## Hf3Cu2AgS8 [No. 166]
PET-OMat-S (machine-learned potential) results
volume of the conventional unit cell (hexagonal axes, 42 atoms): 853.0 Å³
volume per atom: 20.31 Å³

## Hf2Zr3N4 [No. 12]
r2SCAN meta-GGA results
volume of the conventional unit cell: 237.8 Å³
number of formula units Z: 2
volume per atom: 13.21 Å³

## MgCa2ZnO4 [Pmm2]
rev-vdW-DF2 results
volume of the conventional unit cell: 112.8 Å³
number of atoms in the cell: 8

## Th2PdSi3 [P6/mmm]
r2SCAN meta-GGA results
volume of the conventional unit cell: 250.9 Å³
number of atoms in the cell: 12

## Ti3Ir2Pd [No. 123]
r2SCAN meta-GGA results
volume of the conventional unit cell (Z = 1): 90.51 Å³

## LiMn2HF4 [No. 141]
r²SCAN+U results
volume of the conventional unit cell: 428.2 Å³
number of formula units Z: 4

## NaInRe2O8 [No. 82]
SevenNet-l3i5 (machine-learned potential) results
volume of the conventional unit cell (24 atoms): 402.3 Å³

## Si3Ge5 [No. 215]
GFN1-xTB (tight binding) results
volume of the conventional unit cell: 187.4 Å³
number of formula units Z: 1

## InGa2AlSe6 [Cm]
DFT (PBEsol) results
volume of the conventional unit cell: 461.5 Å³
number of formula units Z: 2

## β-CrO(OH) [No. 31]
r²SCAN+U results
volume of the conventional unit cell (Z = 2): 62.56 Å³

## InGaSb2 [No. 8]
DFT (PBEsol) results
volume of the conventional unit cell: 503.9 Å³
number of formula units Z: 4

## Ta6Ni16Ge7 [No. 225]
r2SCAN meta-GGA results
volume of the conventional unit cell (Z = 4): 1453 Å³

## Li2BaSnO4 [I-42m]
DFT-LDA results
volume of the conventional unit cell (16 atoms): 214.7 Å³

## CsCl-type CsH
AFQMC results
volume of the conventional unit cell (Z = 1): 53.22 Å³

## ZrVCN [No. 123]
DFT (PBE) results
remark: doubtful
volume of the conventional unit cell (4 atoms): 44.31 Å³
volume per atom: 11.08 Å³

## CaCd2P2 [P-3m1]
PET-OMAD-S (machine-learned potential) results
volume of the conventional unit cell (5 atoms): 108.2 Å³

## LiTi4N4 [No. 139]
DFT (PBEsol) results
volume of the conventional unit cell: 180.5 Å³
number of atoms in the cell: 18
volume per atom: 10.03 Å³

## ordered GaP0.25As0.75 [No. 115]
PBE+D3(BJ) results
volume of the conventional unit cell (8 atoms): 179.1 Å³
volume per atom: 22.38 Å³

## Tl3CaPu2S6 [C2/m]
r²SCAN+rVV10 results
volume of the conventional unit cell (24 atoms): 632.9 Å³
volume per atom: 26.37 Å³

## Ti2PtGe2 [No. 127]
r2SCAN meta-GGA results
volume of the conventional unit cell (10 atoms): 157.1 Å³

## BeZn3S4 [P-43m]
MACE-MPA-0+D3(BJ) (machine-learned potential) results
volume of the conventional unit cell (Z = 1): 144.0 Å³

## In2SeBr6 [No. 87]
HSE06 hybrid DFT results
volume of the conventional unit cell (Z = 2): 586.4 Å³

## SO2 [No. 135]
r²SCAN+D3(BJ) results
volume of the conventional unit cell: 334.4 Å³
number of formula units Z: 8
volume per atom: 13.93 Å³

## La2NiAg3 [Pmm2]
r2SCAN meta-GGA results
volume of the conventional unit cell: 141.5 Å³
number of atoms in the cell: 6
volume per atom: 23.59 Å³

## Cs6OCl4 [R-3c]
HSE06 hybrid DFT results
volume of the conventional unit cell (hexagonal axes): 2646 Å³
number of formula units Z: 6
volume per atom: 40.09 Å³

## AgScSTe [No. 1]
PET-OMat-S (machine-learned potential) results
volume of the conventional unit cell: 462.5 Å³
number of atoms in the cell: 16

## La3Y5ScGa6 [F222]
PET-MAD-S 1.6 (machine-learned potential) results
volume of the conventional unit cell: 1610 Å³
number of atoms in the cell: 60
volume per atom: 26.83 Å³

## ScMoB4 [No. 51]
r2SCAN meta-GGA results
volume of the conventional unit cell: 110.4 Å³
number of formula units Z: 2

## LiBaInSb2 [I-4m2]
DFT (PBEsol) results
volume of the conventional unit cell: 290.8 Å³
number of atoms in the cell: 10

## La6OsI10 [P-1]
DFT (PBE) results
volume of the conventional unit cell (17 atoms): 770.4 Å³

## Ba2RhGe [No. 187]
r2SCAN meta-GGA results
volume of the conventional unit cell (4 atoms): 127.3 Å³

## Na2CeN2 [No. 164]
DFT (PBEsol) results
volume of the conventional unit cell: 76.32 Å³
number of formula units Z: 1